First-principles data

## ordered GaSb0.125As0.875 in F-43m, #216
r²SCAN results
rms displacement of Ga along one axis at 0 K: 4.3 pm
rms displacement of Ga along one axis at 300 K: 9.3 pm
rms displacement of As along one axis at 0 K: 4.0 pm
rms displacement of As along one axis at 300 K: 8.5 pm
rms displacement of Sb along one axis at 0 K: 3.7 pm
rms displacement of Sb along one axis at 300 K: 8.8 pm

## Au6Ti4N3 in P4/mmm, #123
r²SCAN results
K_0: 160 GPa